Computed values

r2SCAN meta-GGA run on SrCaGe4 (#71) finished: Fermi-level density of states = 0.32 per eV per atom